Ge5Se3Te2 (space group C2/m, monoclinic), at 1.5 GPa / vdW-DF-C09 / volume 23.8 Å³/atom
ZrGeO4 (space group I41/a) / r2SCAN+rVV10 / largest acousto-optic figure of merit for longitudinal sound 1.26 10⁻¹⁵ s³/kg / largest Brillouin figure n⁷p²/ρv 57.0 10⁻⁹ m² s/kg / change of the mean refractive index with pressure -1.15 10⁻³ per GPa / largest stress-optic coefficient 5.18 per TPa
wolframite TaInO4 / revPBE / formation energy -2.18 eV/atom
GaLi5Ge2O8 (space group P21, monoclinic) / r2SCAN meta-GGA / energy above hull 20 meV/atom / cohesive energy 4.71 eV/atom / density 3.63 g/cm³
ZnCdTl2Br6 (space group P1, triclinic) / r2SCAN+rVV10 / formation energy -0.96 eV/atom
tetragonal Y2BiO2(001)/orthorhombic SrSnO3(010) / r2SCAN+rVV10 (remark: this method failed a lab check: work of separation) / work of separation 3.21 J/m²
Rh8W3Mo (space group Cm, monoclinic), Imm2 order / DFT (PBEsol) / density of states within about 0.4 eV of the Fermi level 0.737 states/eV per atom / energy relative to the Cm order 0.302 meV/atom
Ga2InTi6 (space group P42/mnm, tetragonal) / r2SCAN meta-GGA / formation energy -0.31 eV/atom
Zn3Se2S (space group Cc, monoclinic), antisite Se on the Zn sublattice, site 4a at 0.0 0.24 0.51 / r2SCAN with HSE06 band edges (remark: further charges may be stable) / zero phonon line (electron capture at charge +1) 1.90 eV / relaxation energy (electron capture at charge +1) 0.48 eV / mean phonon energy (electron capture at charge +1) 22 meV / classical barrier to nonradiative capture (electron capture at charge +1) 1.04 eV / emission peak if radiative (electron capture at charge +1) 1.42 eV / emission width at 300 K (electron capture at charge +1) 0.38 eV
Al_Si at the B-type CoSi2/Si(111) interface, 1.95×10¹⁴ per cm² / r2SCAN meta-GGA (remark: the contact is strongly strained; an idealized interface; this method failed its lab check) / energy relative to the main interface site (in place of Si, in the interior of Si) 1.44 eV / energy relative to the main interface site (in place of Si, in the sixth atomic layer of Si) 1.42 eV / energy relative to the main interface site (in place of Si, in the third atomic layer of Si) 1.36 eV / energy relative to the main interface site (in place of Si, in the second atomic layer of Si) 0.88 eV / energy relative to the main interface site (in place of Si, in the first atomic layer of Si) 0.73 eV / energy relative to the main interface site (in place of Si, in the first atomic layer of CoSi2) 0.00 eV
NbAl3/AlGaAs2(001) interface / r2SCAN meta-GGA / interface energy 1.32 J/m²
cubic double perovskite GaSr2SbO6, holes in the valence band / r2SCAN + SOC / highest power factor over relaxation time (300 K) 31 ×10¹⁰ W/(m K² s) / highest power factor over relaxation time (600 K) 62 ×10¹⁰ W/(m K² s) / highest power factor over relaxation time (900 K) 79 ×10¹⁰ W/(m K² s)
Ni2MnV (space group I4/mmm, tetragonal) / r2SCAN meta-GGA (remark: metallic, and in good metals electrons carry most of the heat) / bulk over shear modulus 1.90 / longitudinal sound speed 6.06 km/s / transverse sound speed 3.37 km/s / mean sound speed 3.75 km/s / Debye temperature 491 K / minimum lattice thermal conductivity 1.4 W/(m K)
Fe2Sr2OSe2F2 (space group I4/mmm, tetragonal), at 600 K / r2SCAN meta-GGA / frequency below which heat is carried in 100 nm grains (50%) 76 cm-1 / frequency below which heat is carried in 100 nm grains (90%) 232 cm-1
tetragonal LaOF(100)/cubic InSb(110) / r2SCAN+rVV10 / work of separation 0.399 J/m² / shortest distance across 2.10 Å / interface dipole -1.52 eV
PtTa (space group Pmma, orthorhombic) / PET-OMAD-S (machine-learned potential) / lowest optical phonon at the zone centre (negative if imaginary) 71.85 cm⁻¹
MoYSi (space group Pnma, orthorhombic) / r2SCAN meta-GGA / interband ε2 (3 eV) 14 / interband ε2 (5 eV) 7.9
HfBi (space group Pmmn) / r2SCAN+rVV10 / states at the Fermi level 0.38 per eV per atom
HfOS (space group P213) / r2SCAN with HSE06 band edges / p type limit above valence band 0.51 eV / n type limit below conduction band 0.00 eV
Rh3Ni2Cr (space group Cmmm, orthorhombic) / r2SCAN meta-GGA / magnetisation 0.087 T / spin polarisation at Fermi level -60 %
non-crystalline Sn0.48In0.3Ga0.22O1.74 / r2SCAN+rVV10 (remark: a learned potential made the glass) / density 6.39 g/cm³
In2B2P3As (space group R3m, rhombohedral) / HSE06 hybrid DFT / volume 18.7 Å³/atom
C8H4BrNO3 (space group Pna21, orthorhombic) / HSE06 hybrid DFT / calculated band gap 3.58 eV
SrCaN4 (space group C2), at 4 GPa / DFT (PBEsol) / density of states within about 0.2 eV of the Fermi level 0.405 states/eV per atom